{"compound": "MgRe2N4", "space_group": "Cmm2", "method": "DFT-r2SCAN", "volume of the conventional unit cell (28 atoms) [Å³]": 304.4}
{"compound": "tetragonal CaScBi intermetallic", "space_group": "#139", "method": "r2SCAN+rVV10", "cell volume V [Å³]": 343.1, "number of formula units Z": 4}